Cs₂S(001)/Sr₃Ti₂O₇(001) heterointerface | r²SCAN+rVV10 with HSE06 band edges | valence offset (film less substrate) 0.996 eV | conduction offset (film less substrate) 0.761 eV
CaTiO₃(100)/CuGaS₂(110) heterointerface | r²SCAN+rVV10 with HSE06 band edges | valence offset (film less substrate) -2.91 eV | conduction offset (film less substrate) -1.16 eV
Ca₂V₂O₇(101)/TaON(100) heterointerface | r²SCAN+rVV10 with HSE06 band edges | valence offset (film less substrate) -1.10 eV | conduction offset (film less substrate) 0.335 eV
ZnO(101̄0)/Ag₃PS₄(110) heterointerface | r²SCAN+rVV10 with HSE06 band edges | valence offset (film less substrate) -1.12 eV | conduction offset (film less substrate) -0.893 eV
P21/c La2SiO5(010) on Fm-3m KBr(100) | r²SCAN+rVV10 with HSE06 band edges | valence offset (film less substrate) -0.04 eV | conduction offset (film less substrate) 0.69 eV
TlInS₂(0001)/rhombohedral InSe(0001) heterointerface | r²SCAN+rVV10 with HSE06 band edges | valence offset (film less substrate) 1.09 eV | conduction offset (film less substrate) 0.75 eV
P-6m2 InSe(0001) on P4mm BaTiO3(100) | r²SCAN+rVV10 with HSE06 band edges | valence offset (film less substrate) 1.59 eV | conduction offset (film less substrate) -0.589 eV
P42/mbc PdSe(100) on R-3m La2GeI2(0001) | r²SCAN+rVV10 with HSE06 band edges | valence offset (film less substrate) -0.28 eV | conduction offset (film less substrate) -0.01 eV
La₂SiO₅(010)/In₄Te₃(010) heterointerface | r²SCAN+rVV10 with HSE06 band edges | valence offset (film less substrate) -3.29 eV | conduction offset (film less substrate) 2.48 eV
Si₃Ge(112) [diamond structure (110)]/CuBr(110) heterointerface | r²SCAN+rVV10 with dielectric-dependent hybrid r²SCAN band edges (remark: this method missed its lab check) | valence offset (film less substrate) 0.91 eV | conduction offset (film less substrate) -0.97 eV
Mg₂SiO₄(100)/HfSiO₄(110) heterointerface | r²SCAN+rVV10 with HSE06 band edges | valence offset (film less substrate) 2.76 eV | conduction offset (film less substrate) 2.25 eV
AlInAs₂(100) [zincblende (110)]/InP(110) heterointerface | r²SCAN+rVV10 (remark: not checked against measurements) | valence offset (film less substrate) 0.22 eV | conduction offset (film less substrate) 0.30 eV
Pnma LaCrO3(001) on Pnma CaTiO3(001) | r²SCAN+rVV10 with HSE06 band edges | valence offset (film less substrate) 1.10 eV | conduction offset (film less substrate) 1.58 eV
F-43m GaAs(110) on Pnma YScO3(001) | r²SCAN+rVV10 with HSE06 band edges | valence offset (film less substrate) 2.65 eV | conduction offset (film less substrate) -2.34 eV
P63/mmc Na3Sb(0001) on Pmc21 InGaN2(100) [wurtzite (11-20)] | r²SCAN+rVV10 with HSE06 band edges | valence offset (film less substrate) 0.76 eV | conduction offset (film less substrate) 0.05 eV
SnTe(100)/MgO(100) heterointerface | r²SCAN+rVV10 with HSE06 band edges | valence offset (film less substrate) 2.63 eV | conduction offset (film less substrate) -3.81 eV